{"formula": "InZr4Mg", "sg": "#65", "xc": "DFT (r2SCAN)", "plasma energy [eV]": 3.37, "square root of the mean-square Fermi velocity [×10⁵ m/s]": 3.47, "electrical resistivity times electron MFP [×10⁻¹⁶ Ω m²]": 16.2, "minimum plasma frequency [eV]": 2.46, "plasma frequency along the direction where it is highest [eV]": 3.76, "resistivity scaling figure of merit ρλ for the best axis [×10⁻¹⁶ Ω m²]": 12.6}
{"formula": "Ni4YGe2", "sg": "#136", "xc": "DFT (r2SCAN)", "plasma energy [eV]": 3.34, "square root of the mean-square Fermi velocity [×10⁵ m/s]": 2.68, "electrical resistivity times electron MFP [×10⁻¹⁶ Ω m²]": 13.2, "minimum plasma frequency [eV]": 2.91, "plasma frequency along the direction where it is highest [eV]": 4.06, "resistivity scaling figure of merit ρλ for the best axis [×10⁻¹⁶ Ω m²]": 10.1}
{"formula": "NiRhCm2O6", "sg": "P21/c", "xc": "r2SCAN+U", "plasma energy [eV]": 0.97, "square root of the mean-square Fermi velocity [×10⁵ m/s]": 0.94, "electrical resistivity times electron MFP [×10⁻¹⁶ Ω m²]": 54.2, "minimum plasma frequency [eV]": 0.87, "plasma frequency along the direction where it is highest [eV]": 1.02, "resistivity scaling figure of merit ρλ for the best axis [×10⁻¹⁶ Ω m²]": 46.5}
{"formula": "PtBa6N", "sg": "#162", "xc": "r2SCAN+rVV10", "plasma energy [eV]": 1.63, "square root of the mean-square Fermi velocity [×10⁵ m/s]": 3.11, "electrical resistivity times electron MFP [×10⁻¹⁶ Ω m²]": 61.7, "minimum plasma frequency [eV]": 1.36, "plasma frequency along the direction where it is highest [eV]": 2.08, "resistivity scaling figure of merit ρλ for the best axis [×10⁻¹⁶ Ω m²]": 41.2}
{"formula": "Ca2IrZnN", "sg": "P4/mmm", "xc": "DFT (r2SCAN)", "plasma energy [eV]": 4.11, "square root of the mean-square Fermi velocity [×10⁵ m/s]": 7.13, "electrical resistivity times electron MFP [×10⁻¹⁶ Ω m²]": 21.3, "minimum plasma frequency [eV]": 4.00, "plasma frequency along the direction where it is highest [eV]": 4.17, "resistivity scaling figure of merit ρλ for the best axis [×10⁻¹⁶ Ω m²]": 21.0}
{"formula": "Au2NbMg", "sg": "#123", "xc": "DFT (r2SCAN)", "plasma energy [eV]": 6.72, "square root of the mean-square Fermi velocity [×10⁵ m/s]": 6.66, "electrical resistivity times electron MFP [×10⁻¹⁶ Ω m²]": 7.99, "minimum plasma frequency [eV]": 5.08, "plasma frequency along the direction where it is highest [eV]": 7.40, "resistivity scaling figure of merit ρλ for the best axis [×10⁻¹⁶ Ω m²]": 6.79}
{"formula": "Hf2TiC3", "sg": "P-3m1", "xc": "DFT (r2SCAN)", "plasma energy [eV]": 3.71, "square root of the mean-square Fermi velocity [×10⁵ m/s]": 7.03, "electrical resistivity times electron MFP [×10⁻¹⁶ Ω m²]": 26.1, "minimum plasma frequency [eV]": 3.69, "plasma frequency along the direction where it is highest [eV]": 3.75, "resistivity scaling figure of merit ρλ for the best axis [×10⁻¹⁶ Ω m²]": 25.3}
{"formula": "Ga4Mn3", "sg": "#12", "xc": "DFT (r2SCAN)", "plasma energy [eV]": 3.15, "square root of the mean-square Fermi velocity [×10⁵ m/s]": 3.81, "electrical resistivity times electron MFP [×10⁻¹⁶ Ω m²]": 20.4, "minimum plasma frequency [eV]": 2.22, "plasma frequency along the direction where it is highest [eV]": 3.57, "resistivity scaling figure of merit ρλ for the best axis [×10⁻¹⁶ Ω m²]": 16.1}
{"formula": "Rh6Cr5V", "sg": "#71", "xc": "DFT (r2SCAN)", "plasma energy [eV]": 3.40, "square root of the mean-square Fermi velocity [×10⁵ m/s]": 2.54, "electrical resistivity times electron MFP [×10⁻¹⁶ Ω m²]": 12.0, "minimum plasma frequency [eV]": 2.95, "plasma frequency along the direction where it is highest [eV]": 3.79, "resistivity scaling figure of merit ρλ for the best axis [×10⁻¹⁶ Ω m²]": 9.42}
{"formula": "TaSiAs", "sg": "#129", "xc": "DFT (r2SCAN)", "plasma energy [eV]": 2.75, "square root of the mean-square Fermi velocity [×10⁵ m/s]": 4.44, "electrical resistivity times electron MFP [×10⁻¹⁶ Ω m²]": 31.3, "minimum plasma frequency [eV]": 2.59, "plasma frequency along the direction where it is highest [eV]": 3.04, "resistivity scaling figure of merit ρλ for the best axis [×10⁻¹⁶ Ω m²]": 28.6}
{"formula": "La3YAl8", "sg": "R3m", "xc": "DFT (r2SCAN)", "plasma energy [eV]": 3.00, "square root of the mean-square Fermi velocity [×10⁵ m/s]": 3.23, "electrical resistivity times electron MFP [×10⁻¹⁶ Ω m²]": 19.9, "minimum plasma frequency [eV]": 2.91, "plasma frequency along the direction where it is highest [eV]": 3.04, "resistivity scaling figure of merit ρλ for the best axis [×10⁻¹⁶ Ω m²]": 19.3}
{"formula": "GaPtCr", "sg": "#8", "xc": "DFT (r2SCAN)", "plasma energy [eV]": 4.56, "square root of the mean-square Fermi velocity [×10⁵ m/s]": 6.05, "electrical resistivity times electron MFP [×10⁻¹⁶ Ω m²]": 15.1, "minimum plasma frequency [eV]": 3.61, "plasma frequency along the direction where it is highest [eV]": 5.46, "resistivity scaling figure of merit ρλ for the best axis [×10⁻¹⁶ Ω m²]": 11.1}
{"formula": "MnEuTlS3", "sg": "#11", "xc": "DFT (r2SCAN)", "plasma energy [eV]": 0.60, "square root of the mean-square Fermi velocity [×10⁵ m/s]": 0.86, "electrical resistivity times electron MFP [×10⁻¹⁶ Ω m²]": 159, "minimum plasma frequency [eV]": 0.19, "plasma frequency along the direction where it is highest [eV]": 0.96, "resistivity scaling figure of merit ρλ for the best axis [×10⁻¹⁶ Ω m²]": 73.4}
{"formula": "Rh5Y3Si2", "sg": "#127", "xc": "DFT (r2SCAN)", "plasma energy [eV]": 3.90, "square root of the mean-square Fermi velocity [×10⁵ m/s]": 6.22, "electrical resistivity times electron MFP [×10⁻¹⁶ Ω m²]": 20.8, "minimum plasma frequency [eV]": 1.74, "plasma frequency along the direction where it is highest [eV]": 6.29, "resistivity scaling figure of merit ρλ for the best axis [×10⁻¹⁶ Ω m²]": 8.41}
{"formula": "Ti4NbFe", "sg": "C2/m", "xc": "DFT (r2SCAN)", "plasma energy [eV]": 3.26, "square root of the mean-square Fermi velocity [×10⁵ m/s]": 2.61, "electrical resistivity times electron MFP [×10⁻¹⁶ Ω m²]": 13.2, "minimum plasma frequency [eV]": 2.57, "plasma frequency along the direction where it is highest [eV]": 3.66, "resistivity scaling figure of merit ρλ for the best axis [×10⁻¹⁶ Ω m²]": 10.7}
{"formula": "Al24Pd9La4", "sg": "#2", "xc": "DFT (r2SCAN)", "plasma energy [eV]": 2.98, "square root of the mean-square Fermi velocity [×10⁵ m/s]": 5.49, "electrical resistivity times electron MFP [×10⁻¹⁶ Ω m²]": 32.7, "minimum plasma frequency [eV]": 1.99, "plasma frequency along the direction where it is highest [eV]": 3.41, "resistivity scaling figure of merit ρλ for the best axis [×10⁻¹⁶ Ω m²]": 25.5}
{"formula": "ZnPdYLa", "sg": "#38", "xc": "DFT (r2SCAN)", "plasma energy [eV]": 3.50, "square root of the mean-square Fermi velocity [×10⁵ m/s]": 3.46, "electrical resistivity times electron MFP [×10⁻¹⁶ Ω m²]": 15.0, "minimum plasma frequency [eV]": 3.07, "plasma frequency along the direction where it is highest [eV]": 4.14, "resistivity scaling figure of merit ρλ for the best axis [×10⁻¹⁶ Ω m²]": 11.5}
{"formula": "Al2Pd2MgSc", "sg": "#164", "xc": "DFT (r2SCAN)", "plasma energy [eV]": 5.82, "square root of the mean-square Fermi velocity [×10⁵ m/s]": 6.81, "electrical resistivity times electron MFP [×10⁻¹⁶ Ω m²]": 10.3, "minimum plasma frequency [eV]": 5.78, "plasma frequency along the direction where it is highest [eV]": 5.84, "resistivity scaling figure of merit ρλ for the best axis [×10⁻¹⁶ Ω m²]": 10.2}
{"formula": "SrPt2Ga4", "sg": "Pnma", "xc": "DFT (r2SCAN)", "plasma energy [eV]": 4.14, "square root of the mean-square Fermi velocity [×10⁵ m/s]": 5.74, "electrical resistivity times electron MFP [×10⁻¹⁶ Ω m²]": 17.3, "minimum plasma frequency [eV]": 2.52, "plasma frequency along the direction where it is highest [eV]": 5.77, "resistivity scaling figure of merit ρλ for the best axis [×10⁻¹⁶ Ω m²]": 9.43}
{"formula": "NdPdGa", "sg": "Pnma", "xc": "DFT (r2SCAN)", "plasma energy [eV]": 3.22, "square root of the mean-square Fermi velocity [×10⁵ m/s]": 3.76, "electrical resistivity times electron MFP [×10⁻¹⁶ Ω m²]": 19.4, "minimum plasma frequency [eV]": 2.75, "plasma frequency along the direction where it is highest [eV]": 3.53, "resistivity scaling figure of merit ρλ for the best axis [×10⁻¹⁶ Ω m²]": 16.3}
{"formula": "Ca3Zn4P2", "sg": "P-62m", "xc": "DFT (r2SCAN)", "plasma energy [eV]": 2.97, "square root of the mean-square Fermi velocity [×10⁵ m/s]": 6.61, "electrical resistivity times electron MFP [×10⁻¹⁶ Ω m²]": 38.3, "minimum plasma frequency [eV]": 1.86, "plasma frequency along the direction where it is highest [eV]": 4.42, "resistivity scaling figure of merit ρλ for the best axis [×10⁻¹⁶ Ω m²]": 17.9}
{"formula": "AlPdY6", "sg": "#139", "xc": "DFT (r2SCAN)", "plasma energy [eV]": 2.04, "square root of the mean-square Fermi velocity [×10⁵ m/s]": 2.42, "electrical resistivity times electron MFP [×10⁻¹⁶ Ω m²]": 32.9, "minimum plasma frequency [eV]": 1.20, "plasma frequency along the direction where it is highest [eV]": 2.36, "resistivity scaling figure of merit ρλ for the best axis [×10⁻¹⁶ Ω m²]": 26.4}
{"formula": "Y2AuAl2", "sg": "C2/m", "xc": "DFT (r2SCAN)", "plasma energy [eV]": 2.68, "square root of the mean-square Fermi velocity [×10⁵ m/s]": 3.49, "electrical resistivity times electron MFP [×10⁻¹⁶ Ω m²]": 25.6, "minimum plasma frequency [eV]": 1.98, "plasma frequency along the direction where it is highest [eV]": 3.28, "resistivity scaling figure of merit ρλ for the best axis [×10⁻¹⁶ Ω m²]": 17.8}
{"formula": "CoCeGe", "sg": "#129", "xc": "DFT (r2SCAN)", "plasma energy [eV]": 2.64, "square root of the mean-square Fermi velocity [×10⁵ m/s]": 2.03, "electrical resistivity times electron MFP [×10⁻¹⁶ Ω m²]": 17.0, "minimum plasma frequency [eV]": 2.20, "plasma frequency along the direction where it is highest [eV]": 2.84, "resistivity scaling figure of merit ρλ for the best axis [×10⁻¹⁶ Ω m²]": 14.4}